- ZnInGa3 in Cm: DFT (PBEsol) unit cell volume (Z = 2) 191.1 Å³
- Nd4Cu2O7 in C2/m: r2SCAN meta-GGA cell volume V (Z = 2) 385.1 Å³